Mg3AgZn intermetallic (Pmmn)
functional: r2SCAN
energy above hull: 55 meV/atom
cohesive energy: 1.99 eV/atom
states at Fermi level: 0.33 per eV per atom
unenhanced Sommerfeld coefficient: 3.85 mJ/(mol K²)
density: 4.18 g/cm³

FeMg2Al3Ga3 (P-62m)
functional: PBEsol+DMFT
electronic heat capacity coefficient γ: 12.600 mJ/(mol K²)

Sr2Zn5Ga intermetallic (Cmcm)
functional: r2SCAN
energy above hull: 44 meV/atom
cohesive energy: 2.00 eV/atom
states at Fermi level: 0.56 per eV per atom
unenhanced Sommerfeld coefficient: 10.48 mJ/(mol K²)
density: 5.51 g/cm³

TiGeSb (P4/nmm)
functional: r2SCAN
vibrational entropy (50 K): 7.5 J/(mol K)
vibrational entropy (100 K): 29.7 J/(mol K)
vibrational entropy (200 K): 69.3 J/(mol K)
vibrational entropy (298 K): 96.6 J/(mol K)
vibrational entropy (600 K): 147.0 J/(mol K)
vibrational entropy (1000 K): 184.8 J/(mol K)

Pa4OsRh3 intermetallic (Pmm2)
functional: r2SCAN
energy above hull: 5 meV/atom
cohesive energy: 6.95 eV/atom
states at Fermi level: 1.11 per eV per atom
unenhanced Sommerfeld coefficient: 20.96 mJ/(mol K²)
density: 13.94 g/cm³
formation energy with spin-orbit coupling: -0.758 eV/atom

barium zinc germanide BaZnGe (P6_3/mmc)
functional: r2SCAN
electrons part of heat capacity: 0.3 J/(mol K)

chromium vanadium sulfide Cr2VS4 (Cm)
functional: r2SCAN
isochoric heat capacity (50 K): 19.6 J/(mol K)
isochoric heat capacity (100 K): 72.1 J/(mol K)
isochoric heat capacity (200 K): 133.0 J/(mol K)
isochoric heat capacity (298 K): 153.3 J/(mol K)
isochoric heat capacity (600 K): 168.7 J/(mol K)
isochoric heat capacity (1000 K): 172.2 J/(mol K)

Ba2Fe3CuGa10 intermetallic (Cm)
functional: PBEsol+DMFT
electronic heat capacity coefficient γ: 47.39 mJ/(mol K²)

Ti5N4 (I4/m)
functional: a learned potential, quasi-harmonic to first order, at constant pressure, without any electrons' part, on a structure that the potential relaxed and DFT didn't
heat capacity at constant pressure at 300 K by a learned potential: 165.6 J/(mol K)

Mo2Si3C5 (R3m)
functional: PBEsol+DMFT
electronic heat capacity coefficient γ: 11.43 mJ/(mol K²)

lanthanum yttrium phosphide La2YP2 (P4/mbm)
functional: r2SCAN+rVV10
energy above hull: 43 meV/atom
cohesive energy: 5.42 eV/atom
states at Fermi level: 0.81 per eV per atom
unenhanced Sommerfeld coefficient: 9.50 mJ/(mol K²)
density: 5.59 g/cm³

titanium cobalt silicide Ti2CoSi2 (P4/mbm)
functional: r2SCAN
energy above hull: 52 meV/atom
cohesive energy: 5.41 eV/atom
states at Fermi level: 0.33 per eV per atom
unenhanced Sommerfeld coefficient: 3.85 mJ/(mol K²)
density: 5.15 g/cm³